First-principles data

formula & space group & method & result \\
\hline
CsAlC₂N₄ & I-42d & r²SCAN & cell volume V (32 atoms) 699.2 Å³ \\
VMgO₃ & Cmcm & WC & cell volume V 279.0 Å³; number of formula units Z 4 \\
SrPt3O6 & Cmmm & r2SCANh & cell volume V (20 atoms) 244.0 Å³ \\
Mg4AuV3O12 & I-42d & HSE06 & cell volume V 923.2 Å³; number of atoms in the cell 80 \\